Computed values

[r²SCAN] LaCr4N4 (space group I4/m): net magnetic moment = 0.00 μB/atom
[r²SCAN] Ru2SbAs3 (space group Pm) (remark: signs depend on the cell's orientation): piezoelectric stress coefficient (e11) = -0.12 C/m², piezoelectric stress coefficient (e12) = 0.01 C/m², piezoelectric stress coefficient (e13) = -0.01 C/m², piezoelectric stress coefficient (e15) = 0.01 C/m², piezoelectric stress coefficient (e24) = 0.01 C/m², piezoelectric stress coefficient (e26) = -0.21 C/m²
[r²SCAN] CsKNi(CN)4 (space group C2/c): mean Bader basin volume (Cs) = 39.4 Å³, mean Bader basin volume (K) = 20.6 Å³, mean Bader basin volume (Ni) = 13.7 Å³, mean Bader basin volume (C) = 11.7 Å³, mean Bader basin volume (N) = 23.0 Å³
[r2SCAN+rVV10] Au2SnBi (space group Pmmn) (remark: metallic, and in good metals electrons carry most of the heat): bulk over shear modulus = 4.42, longitudinal sound speed = 3.10 km/s, transverse sound speed = 1.29 km/s, mean sound speed = 1.46 km/s, Debye temperature = 151 K, minimum lattice thermal conductivity = 0.38 W/(m K)
[r2SCAN+U] LaNiO3 (space group Imma): magnetisation = 0.20 T, spin polarisation at Fermi level = 100 %
[HSE06] ZnSe, Br dopant on a Se site: transition level above valence band (+1/0) = 2.40 eV, transition level below conduction band (+1/0) = 0.02 eV
[r²SCAN] SrMgSi2 (space group Pnma): rms displacement along one axis at 298 K (Sr) = 0.091 Å, rms displacement along one axis at 298 K (Mg) = 0.095 Å, rms displacement along one axis at 298 K (Si) = 0.088 Å
[r²SCAN] Na3Ho2BiO6 (space group C2/m): electron mass (at 17° from c) = 2.9 m_e, electron mass (along b) = 4.6 m_e, electron mass (at 17° from the normal to the bc plane) = 6.2 m_e